Calculated properties

When monoclinic AgBiSn<sub>2</sub>Se<sub>4</sub> in P2/m, #10 is calculated with r2SCAN+rVV10, the bulk modulus is 61 GPa.

When Au-site Hg (site 2 of 2) in hexagonal SrAuAs in P-6m2, #187 (1 out of 12) is calculated with HSE06, the density of states within about 0.4 eV of the Fermi level is 0.129 states/eV per atom.

We ran PBEsol on monoclinic Mg<sub>2</sub>Au<sub>3</sub>Ag<sub>3</sub>Hg in Cm, #8 (remark: doubtful: the cell and its end members may not have kept one structure) and found that its energy of mixing from Mg2Au3Ag4 and Mg2Au3Hg4 in the C2/m structure is -3.810 meV/atom.

We ran DD-RSH-CAM on Cu-site Mg in lisiguangite (BiCuPtS<sub>3</sub>) (remark: further charges may be stable) and found that its transition level above valence band (+1/0) is 1.34 eV and its transition level below conduction band (+1/0) is 0.00 eV.

We ran r2SCAN+rVV10 on the body-centered cubic potassium(110)/cubic aluminum antimonide (110) interface and found that its shortest distance across is 3.37 Å and its interface dipole is -2.15 eV.

When SnZrS3Se in Cm is calculated with r2SCAN+D3(BJ), the lowest optical phonon at the zone centre (negative if imaginary) is 48.72 cm⁻¹.

We ran r2SCAN+rVV10 on P-3m1 CaO2H2(0001) on C2/m BaBiO3(20-1) and found that its work of separation is 0.67 J/m², its shortest distance across is 1.69 Å and its interface dipole is -0.96 eV.

When trigonal Co<sub>2</sub>Ga<sub>3</sub> in P-3m1, #164 is calculated with r2SCAN, the interband ε2 (0.5 eV) is 53, the interband ε2 (0.75 eV) is 31, the interband ε2 (1 eV) is 18, the interband ε2 (1.25 eV) is 18, the interband ε2 (1.5 eV) is 15 and the interband ε2 (2 eV) is 9.9.